The (010) surface of GaAlB2N4 in Cm (4.2 Å film) was studied in PBE, where its E_vac − E_CBM equals 3.9 eV.